First-principles data

crystal & symmetry & system & theory & result \\
\hline
orthorhombic LaN$_{2}$OTa & Pmc2$_{1}$ & - & r²SCAN shifted to the HSE06 gap & long-wavelength index of refraction 2.79; ε$_{∞}$ 7.77; real part of the complex refractive index at 589 nm 3.03; double refraction at long wavelengths 0.269; optical birefringence at 589 nm 0.416; energy at which direct absorption first reaches 1 per micrometre 2.60 eV \\
cubic Ca$_{6}$O$_{8}$Sn & Fm$\bar{3}$m & O$_{\mathrm{i}}$ & r²SCAN with HSE06 band edges & E$_{c}$ − ε(2+/+) 4.45 eV; ε(+/0) − E$_{v}$ 1.06 eV; E$_{c}$ − ε(+/0) 3.85 eV; ε(0/-) − E$_{v}$ 3.25 eV; E$_{c}$ − ε(0/-) 1.65 eV \\
tetragonal La$_{10}$PbS$_{16}$ & P$\bar{4}$ & carriers: electrons & DFT-HSE06 & HSE06 electron effective mass along the lightest direction 0.80 mₑ; effective mass m* of electrons along the axis of largest mass from the HSE06 hybrid functional 0.97 mₑ; assured HSE06 electron DOS effective mass 0.76 mₑ; N$_{v}$*K* (electrons, HSE06) 0.9; assured Fermi surface complexity factor for electrons from HSE06 0.9; minimum vertical separation between the two lowest conduction bands near the CBM (HSE06) 0.21 eV \\
Ba4Bi2O & I4/mmm & holes & HSE06 + SOC & peak relaxation-time-normalized power factor at room temperature 4.3 ×10¹⁰ W/(m K² s); peak relaxation-time-normalized power factor at 600 K 8.9 ×10¹⁰ W/(m K² s); peak relaxation-time-normalized power factor at 900 K 14 ×10¹⁰ W/(m K² s) \\